* Mo3VTe8 in Pmm2: DFT-LDA density of states within about 0.4 eV of the Fermi level 0.443 states/eV per atom, largest spin moment on one atom 0.000 μB
* cadmium orthoborate in P-1: r²SCAN shear modulus 31.5 GPa, Young's modulus 86.3 GPa, Poisson ratio 0.37, density 5.61 g/cm³, hydrostatic bulk modulus 105 GPa, universal anisotropy index 0.49
* Zr3Sr2O8 in C2/m, Zr monovacancy, lattice site 4h, frac. coords 0 0.26 0.5, in the growth limit where the defect forms most readily: r2SCAN with HSE06 band edges (remark: further charges may be stable) formation energy with Fermi level at valence band top (charge +3) 2.10 eV, formation energy with Fermi level at valence band top (charge +2) 3.01 eV, formation energy with Fermi level at valence band top (charge +1) 4.24 eV, formation energy with Fermi level at valence band top (charge 0) 5.79 eV, formation energy with Fermi level at valence band top (charge -1) 7.29 eV
* tungstia in P-42_1m, S atom occupying an O lattice site, Wyckoff 4e, x = 0.24, y = 0.74, z = 0.51: r2SCAN with HSE06 band edges (remark: further charges may be stable; The perfect crystal gains by a distortion that a defect or a carrier set off in another calculation, so it is probably unstable at 0 K, and these numbers are for the undistorted form) zero phonon line (hole capture at charge 0) 1.89 eV, relaxation energy (hole capture at charge 0) 0.94 eV, mean phonon energy (hole capture at charge 0) 58 meV, lower bound on the Huang Rhys factor (hole capture at charge 0) 16.1, classical barrier to nonradiative capture (hole capture at charge 0) 0.24 eV, emission peak if radiative (hole capture at charge 0) 0.95 eV
* LaRb3Sb2O8 in P-3m1: r²SCAN hole mass (in the ab plane) 11 m_e, hole mass (along c) 13 m_e
* Ag2Na3SbO6 in C2/m: r²SCAN distance to the next valence band of its spin 0.00 eV
* CoMnP2O8 in P1: r2SCAN+U other spins edge below the valence band top 0.80 eV, other spins edge above the conduction band bottom 0.30 eV
* SnGe3O6 in R3: r2SCAN+rVV10 bulk modulus 54 GPa
* zirconium pentatelluride in Cmcm, at a temperature of 300 K: r2SCAN+rVV10 median speed (heat carriers along the best direction) 1.4 km/s, median lifetime (heat carriers along the best direction) 8.9 ps
* film of Co3Ga on HfO2: r2SCAN with HSE06 band edges (remark: a learned potential made the glass; doubtful) hole barrier 3.802 eV
* Eu4AmO10B3 in Cm: HSE calculated band gap 0.42 eV
* USm2N4 in Pbam: r2SCAN shifted to the HSE06 gap refractive index at long wavelengths 2.75, electronic permittivity 7.58, refractive index at 589 nm 2.96, birefringence at long wavelengths 0.062, birefringence at 589 nm 0.059, onset of direct absorption at 1 per μm 2.82 eV
* Rh3RuSc4 in I4/mmm: r²SCAN electrons per atom (filled shells, Sc 3d) 1.8, band centre from the Fermi level (filled shells, Sc 3d) -2.30 eV, electrons per atom (filled shells, Ru 4d) 7.6, band centre from the Fermi level (filled shells, Ru 4d) -1.88 eV, electrons per atom (filled shells, Rh 4d) 8.4, band centre from the Fermi level (filled shells, Rh 4d) -2.64 eV
* FeCrV2 in P4/mmm: r2SCAN+SOC magnetic anisotropy energy -0.010 meV per magnetic atom, spin magnetisation 0.12 T
* BiAl2Ni3 in P-6m2: SevenNet-0 (machine-learned potential) volume 16.1 Å³ per atom
* FeV3 in P4/mmm: r²SCAN mean spins with what they induce (Fe) 1.81 μB